zinc-blende AlAs (F-43m) was studied in DFT (PBE), where its volume of the unit cell equals 188.3 Å³, its number of formula units Z equals 4 and its volume per atom equals 23.54 Å³.

TiAgF$_{6}$ (C2, #5) was studied in r2SCAN+U, where its volume of the unit cell equals 475.5 Å³ and its number of formula units Z equals 4.

Within hybrid DFT (HSE06), yttrium orthoaluminate perovskite is found to have a volume of the unit cell (20 atoms) of 202.6 Å³.

Within SevenNet-0+D3(BJ) (machine-learned potential), Al$_{2}$SnO$_{4}$ (Ama2, #40) is found to have a volume of the unit cell (28 atoms) of 396.1 Å³ and a volume per atom of 14.15 Å³.

ordered MgS0.25Se0.25Te0.5 (C2/m) was studied in AM05, where its volume of the unit cell equals 363.2 Å³, its number of atoms in the cell equals 16 and its volume per atom equals 22.70 Å³.

platinum monogermanide (PtGe) (P4/nmm, #129) was studied in TM, where its volume of the unit cell (4 atoms) equals 62.25 Å³ and its volume per atom equals 15.56 Å³.

Ni2OH2 (P1) was studied in r2SCAN+rVV10, where its volume of the unit cell equals 738.0 Å³, its number of formula units Z equals 15 and its volume per atom equals 9.840 Å³.

BePdLi (P4/nmm, #129) was studied in DFT (r2SCAN), where its volume of the unit cell (12 atoms) equals 159.6 Å³.

Within DFT (r2SCAN), Al$_{6}$Be$_{5}$O$_{14}$ (P2$_{1}$, #4) is found to have a volume of the unit cell (50 atoms) of 411.5 Å³.

Within DFT (r2SCAN), AlTi$_{2}$Hf$_{3}$ (Cmmm, #65) is found to have a volume of the unit cell of 235.8 Å³ and a number of formula units Z of 2.

Al$_{2}$Ga$_{2}$In$_{2}$PN$_{5}$ (C2, #5) was studied in DFT (PBEsol), where its volume of the unit cell (Z = 4) equals 651.6 Å³.

ThMn2B2 (Fddd) was studied in DFT (r2SCAN), where its volume of the unit cell equals 562.0 Å³ and its number of formula units Z equals 8.